Simulation summary

DFT-r2SCAN predicts that orthorhombic tantalum manganese germanide TaMnGe (space group Pnma) has a DOS at the Fermi level (SOC included) of 0.34 per eV per atom.

DFT-PBEsol gives CaBiO2Cl (space group P21/m) an atomic volume of 19.4 Å^3/atom.

DFT-r2SCAN gives monoclinic samarium erbium sulfide SmEr3S6 (space group P21/m) a phonon free energy Fph(50 K) of 34 meV per atom, a phonon free energy Fph(100 K) of 30 meV per atom, a phonon free energy Fph(200 K) of 13 meV per atom, a phonon free energy Fph(298 K) of -16 meV per atom, a phonon free energy Fph(600 K) of -145 meV per atom and a phonon free energy Fph(1000 K) of -375 meV per atom.

DFT-r2SCAN predicts that orthorhombic barium platinum arsenide Ba3Pt4As4 (space group Immm) has a bulk elastic modulus of 82 GPa.

SOGGA predicts that tetragonal Sc-Ru-Pt compound Sc2RuPt (space group P4/mmm) (+2% equibiaxial strain in (100)) has a lowest q = 0 optical phonon frequency ν_opt (minus sign if imaginary) of 123.0 cm-1.

DFT-r2SCAN predicts that tetragonal yttrium platinum copper germanide Y2PtCu3Ge4 (space group P-4m2) has an average partial charge on yttrium by Bader partitioning of 1.75 e, an average partial charge on platinum by Bader partitioning of -1.19 e, an average partial charge on copper by Bader partitioning of -0.30 e and an average partial charge on germanium by Bader partitioning of -0.35 e.

DFT-r2SCAN gives orthorhombic V-Mo-Ir-Pt compound VMoIrPt (space group Pmmm) an electronic density of states at the Fermi level N(EF) of 0.51 per eV per atom.

r2SCAN with spin–orbit coupling gives positive charge carriers (holes) in triclinic Ti(IO3)4 (space group P-1) a thermoelectric power (TEP) at 600 K with doping of 1e+18 per cubic centimetre of 747 uV/K, a thermoelectric power (TEP) at 600 K with doping of 1e+19 per cubic centimetre of 549 uV/K, a thermoelectric power (TEP) at 600 K with doping of 1e+20 per cubic centimetre of 351 uV/K and a thermoelectric power (TEP) at 600 K with doping of 1e+21 per cubic centimetre of 158 uV/K.

DFT-r2SCAN gives tetragonal PaPuGe2O8 (space group I-4m2) a magnetic moment of 0.42 μB/atom.

DFT-PBEsol gives trigonal Ni-Au-In compound Ni2AuIn2 (space group P3m1) a theoretical density of 10.89 g/cm^3, a mean nearest-neighbour distance of 2.561 angstrom, a lattice parameter a of 4.284 angstrom, a cell length c of 5.219 angstrom and a mean distance between the gold site and the 11 closest atoms of 2.816 angstrom.

r2SCAN+rVV10 gives rhombohedral silver indium tin bromide AgInSn2Br6 (space group R3) a density of states effective mass for electrons of 1.3 m₀, an effective conduction band density of states (300 K) of 3.9e+19 per cm³, an energy separation to the next conduction band of 0.07 eV, a hole mass of 0.49 m₀, a valence-band density-of-states effective mass of 0.46 m₀ and an effective density of states at the valence band edge at 300 K of 7.9e+18 per cm³.

DFT-r2SCAN gives monoclinic barium thulium fluoride BaTmF5 (space group C2/c) an atomic volume of 14.5 Å^3/atom.

DFT-r2SCAN gives tetragonal Mg-In-Sn compound Mg2In8Sn (space group P4/mmm) a calculated VBM–CBM gap of 0.00 eV.

r2SCAN+rVV10 gives triclinic C14H14N2NiO5S2 (space group P-1) a Curie–Weiss θ of -0.43 K.

DFT-r2SCAN predicts that tetragonal iron sulfide Fe3S (space group I-4) has a local magnetic moment on S of 0.10 μB.

M06-2X gives GaAl6P7 (space group R3m) a calculated minimum direct energy gap of 5.389 eV.

GW (G0W0@r2SCAN) predicts that monoclinic calcium bismuth oxide CaBi4O9 (space group P2/c) has a calculated direct band gap of 2.59 eV, a Z factor at the valence band edge of 0.74, a quasiparticle weight at the conduction band minimum of 0.77, a calculated SOC-corrected band gap of 2.32 eV and a calculated minimum direct band gap with spin-orbit coupling of 2.57 eV.

DFT-r2SCAN gives hexagonal Pd-Cu-Ag compound Pd3Cu3Ag (space group P63/m) an imaginary dielectric function ε2 (interband only) at 0.5 eV of 63, an imaginary dielectric function ε2 (interband only) at 0.75 eV of 46, an imaginary dielectric function ε2 (interband only) at 1 eV of 31, an imaginary dielectric function ε2 (interband only) at 1.25 eV of 29, an imaginary dielectric function ε2 (interband only) at 1.5 eV of 24 and an imaginary dielectric function ε2 (interband only) at 2 eV of 18.

DFT-r2SCAN gives orthorhombic Ir-Rh compound Ir2Rh (space group Immm) (remark: without LO-TO splitting) a highest phonon wavenumber at q = 0 (without LO–TO splitting) of 188 cm-1.

DFT-HSE06 gives rhombohedral yttrium scandium indium nitride YSc2In2N5 (space group R-3m) (-1.5% equibiaxial strain in (0001)) a calculated VBM–CBM gap of 2.33 eV.

r2SCAN shifted to the HSE06 gap gives rhombohedral cesium thallium scandium fluoride CsTl2Sc3F12 (space group R-3m) an absorption threshold for vertical transitions at α = 1 μm⁻¹ of 6.80 eV, a calculated optical absorption onset relative to Eg of 0.32 eV, an absorption threshold for vertical transitions at α = 10 μm⁻¹ of 6.87 eV, a direct absorption coefficient at 589 nm of 0.00 per μm and an ideal solar cell efficiency for a 0.5 μm thick absorber with direct absorption only of 0.0 %.

DFT-r2SCAN predicts that Ca3Zn4In2 (space group C2/m) has a maximum ρλ over the transport axes of 26.5 ×10⁻¹⁶ Ω m².

DFT-HSE06 predicts that hexagonal yttrium platinum phosphide YPtP (space group P-6m2) has a calculated VBM–CBM gap of 0.00 eV.

DFT-r2SCAN predicts that Ce6Si4S17 (space group P-1) has a magnetic moment of 0.07 μB/atom.

DFT-HSE06 predicts that fluorine at an interstitial site complexed with a carbon-on-silicon antisite in 4H-SiC (remark: C_Si–F_i can rearrange into a lower defect) has a net spin moment at charge -1 of 0 μB.

DFT-PBEsol predicts that monoclinic Sr-Li-Mg-In compound Sr6LiMgIn4 (space group C2/m) (under uniaxial strain of -1% in the [100] direction) has an atomic volume of 32.7 Å^3/atom.

vdW-DF2 gives hexagonal silver copper sulfide AgCuS (space group P63/mmc) a lowest q = 0 optical phonon frequency ν_opt (minus sign if imaginary) of -48.49 cm-1.

PET-MAD-S 1.6 (machine-learned potential) gives tetragonal La4Cu4O4SSe3 (space group P4mm) (under uniaxial strain of +1.6% in the [110] direction) a total energy per atom referenced to zero strain of 1.692 meV per atom and a σ (uniaxial, tension positive) of 1.872 GPa.

r2SCAN+rVV10 predicts that Sb2Te3(0001) [R-3m] deposited on MgO(100) [Fm-3m] has an ideal work of separation of 0.32 J m⁻², a d_min (film–substrate) of 3.41 angstrom and an interfacial dipole of 0.08 eV.

DFT-r2SCAN gives tetragonal Zr-Au-Sn compound ZrAuSn2 (space group P4/mmm) a zirconium 4d density of states at the Fermi energy per eV per zirconium atom of 0.77, a gold 5d density of states at the Fermi energy per eV per gold atom of 0.072, a tin 5s density of states at the Fermi energy per eV per tin atom of 0.087 and a tin 5p density of states at the Fermi energy per eV per tin atom of 0.33.

DFT-r2SCAN predicts that As at infinite dilution in tetragonal barium gold germanide BaAu3Ge (space group P4/nmm) (remark: it replaces Au) has a solution enthalpy at the solid solubility limit of 0.27 eV and a solute misfit volume of -0.3 Å³ per solute atom.

r2SCAN+U predicts that triclinic barium molybdenum fluoride BaMoF6 (space group P-1) has a local magnetic moment on Mo of 1.10 μB.